Simulation summary

| crystal | symmetry | theory | remark | total spin moment per formula unit [μB] |
|---|---|---|---|---|
| Cs3BeI5 | I4/mcm, tetragonal | HSE | - | 0.00 |
| η6-Cu5Sn4 | - | r²SCAN | - | 0.00 |
| Mg3ZnBeSe5 | P1, triclinic | r2SCANh | - | 0.00 |
| BiCuS2 | P3m1, trigonal | r²SCAN | - | 0.00 |
| MnZnSi | P4/nmm | HSE | not the ground state; doubtful: the cell isn't fully relaxed | 3.75 |
| KPt2S3 | R-3m, rhombohedral | r2SCAN+rVV10 | - | 0.00 |
| FeIr2Ni | P-6m2, hexagonal | GGA-PBEsol | another spin order may be lower | 1.24 |
| PtMn | Pm-3m | r²SCAN | not the ground state | 4.61 |
| NdWBO6 | P21 | r2SCANh | 4f moments left out | 0.00 |
| Sr2SbVO6 | Amm2, orthorhombic | LDA+U | another spin order may be lower | 0.79 |
| ScPd2Al | I4/mmm | r²SCAN | - | 0.00 |
| YGeI | P-3m1, trigonal | r2SCAN+rVV10 | - | 0.00 |
| AgMo(PO4)F2 | P2_12_12_1, orthorhombic | r2SCAN+U | - | 2.00 |
| LuBi3O6 | R-3, rhombohedral | HSE | - | 0.00 |
| Li2AuF6 | C2/m, monoclinic | r²SCAN | - | 0.00 |
| W3TeO12 | R-3, rhombohedral | r2SCAN+U | - | 0.00 |
| SrRh2Sb2 | P4/nmm, tetragonal | GGA-PBEsol | - | 0.00 |
| ZrSn2O6 | P4_2/mnm, tetragonal | r²SCAN | - | 0.00 |
| VPt3 | Pm-3m, cubic | WC | - | 1.28 |
| Sr2MgTeO6 | C2/m, monoclinic | r²SCAN | - | 0.00 |
| In2PuO6 | P4_2/mnm, tetragonal | r2SCAN+U | - | 2.00 |
| MgLa2VO6 | R-3, rhombohedral | r²SCAN | - | 1.0 |
| ScZrGe3 | Pmmn, orthorhombic | r²SCAN | - | 0.00 |
| FeCoAl4 | P4/mmm | GGA-PBEsol | the magnetic order is undecided | 0.33 |
| ZrCu2Ge2 | I4/mmm, tetragonal | r²SCAN | - | 0.00 |
| Fe3MoO6 | Ia-3, cubic | r2SCAN+U | the magnetic order is undecided | 0.00 |
| Sr2PdO3 | Immm, orthorhombic | HSE | - | 0.00 |
| Mn(HF2)2 | Fddd, orthorhombic | r2SCAN+U | - | 0.00 |
| SrC2O2N2 | P21/c | r2SCAN+rVV10 | - | 0.00 |
| Zr6FeNi | I4/mmm, tetragonal | r²SCAN | another spin order may be lower | 1.36 |
| LaMg2Sb2 | P-3m1, trigonal | r2SCAN+rVV10 | - | 0.00 |
| Cd3MnTe4 | Pmm2, orthorhombic | LDA | - | 0.00 |